At the PET-OMat-S (machine-learned potential) level, ZrTe (space group F-43m) shows an energy relative to the I41md structure of 816.1 meV/atom.